First-principles data

At the optB88-vdW level, Na6Ag7 (R-3m) shows a total magnetic moment of 0.00 μB per formula unit. At the GGA-PBE level, NaMoF<sub>4</sub> (P2/c) shows a magnetic moment of 0.00 μB per formula unit. According to r²SCAN, K<sub>9</sub>Na<sub>3</sub>HgBe<sub>5</sub>F<sub>24</sub> (R3) has a magnetic moment of 0.00 μB/formula unit. At the r²SCAN level, RbTe<sub>2</sub>O<sub>6</sub> (C2/m) shows a net magnetic moment of 0.00 μB/formula unit. According to r2SCAN+rVV10, Tl<sub>4</sub>Zr<sub>3</sub>Te<sub>8</sub> (P4<sub>1</sub>32) has a total magnetic moment of 0.00 μB per formula unit. At the r²SCAN level, CuFeF<sub>4</sub> (I4/mcm) shows a total magnetic moment of 0.00 μB/formula unit. At the revTPSS level, CoAg (P-6m2) (remark: another spin order may be lower) shows a magnetic moment of 1.79 μB per formula unit. At the r2SCANh level, Cu<sub>2</sub>O(SO<sub>4</sub>) (C2/m) (remark: in its own antiferromagnetic order) shows a total magnetic moment per formula unit of 0.00 μ_B. At the GGA-PBE level, Cs<sub>2</sub>MoTlF<sub>6</sub> (Fm-3m) shows a magnetic moment of 3.0 μB per formula unit. According to optB86b-vdW, Y2B3C2 (Cmmm) has a total spin moment of 0.00 μB/formula unit. At the r²SCAN level, ScCoGa<sub>3</sub> (Pnma) shows a total spin moment of 0.00 μB/formula unit. At the mBEEF level, MgV<sub>2</sub>Se<sub>4</sub> (Fd-3m) (remark: another spin order may be lower) shows a total magnetic moment per formula unit of 4.00 μB. At the r2SCAN+rVV10 level, Li<sub>2</sub>MgBr<sub>4</sub> (Fmmm) shows a magnetic moment of 0.00 μB/formula unit. According to revPBE, TmNi2B2C (#139) (remark: 4f moments left out) has a total spin moment per formula unit of 0.00 μB. According to GGA-PBE, VTaO<sub>2</sub>Se<sub>2</sub> (Cmmm) has a magnetic moment of 0.00 μB/formula unit. At the GGA-PBEsol level, Y3GaTe2 (C2/m) shows a total spin moment of 0.00 μB per formula unit. According to rVV10, MoVPt<sub>2</sub>Se<sub>8</sub> (P2) (remark: another spin order may be lower) has a net moment per formula unit of 0.90 μB. At the PBE0 level, KV<sub>4</sub>O<sub>10</sub> (Cmcm) (remark: in its own antiferromagnetic order) shows a net moment per formula unit of 0.00 μB. According to GGA-PBEsol, CuCoNi<sub>2</sub> (P-6m2) (remark: another spin order may be lower) has a total magnetic moment of 2.77 μB per formula unit. According to GGA-PBEsol, PrOBr (P4/nmm) (remark: other calculations of this phase find no net moment) has a total magnetic moment per formula unit of 2.00 μ_B. At the r2SCAN+rVV10 level, MnNiSe<sub>2</sub> (P-3m1) shows a total spin moment of 6.86 μB/formula unit. At the r2SCAN+rVV10 level, Y<sub>2</sub>CuO<sub>2</sub>Br<sub>3</sub> (Pm) shows a magnetic moment of 0.00 μB/formula unit. According to r²SCAN, RbLiTeS3O12 (P63) has a total spin moment per formula unit of 0.00 μB. According to LDA, VSe2 (P-3m1) has a magnetic moment of 0.00 μB per formula unit. According to r2SCAN+rVV10, KPtTl<sub>2</sub> (R-3m) has a magnetic moment of 0.00 μB/formula unit. According to r2SCAN+U+rVV10, RbYCo<sub>2</sub>O<sub>5</sub> (P4/mmm) has a net moment of 0.00 μB/formula unit. At the r²SCAN level, Rb<sub>2</sub>Cu<sub>2</sub>TiS<sub>4</sub> (P4<sub>2</sub>/mcm) shows a total spin moment of 0.00 μB per formula unit. According to r²SCAN, NaBaLaCl<sub>6</sub> (P3) has a total magnetic moment of 0.00 μB per formula unit. According to GGA-PBE, FeO(OH) (P2<sub>1</sub>2<sub>1</sub>2<sub>1</sub>) has a total spin moment of 0.00 μB per formula unit. According to r²SCAN, Pt2CuZn (Fm-3m) has a magnetic moment of 0.00 μB/formula unit. According to r²SCAN, PbAcBi11Sc10TiO36 (P1) has a net magnetic moment of 0.00 μB per formula unit. At the HSEsol level, Sn16OTe15 (Im-3m) shows a magnetic moment of 0.00 μB per formula unit.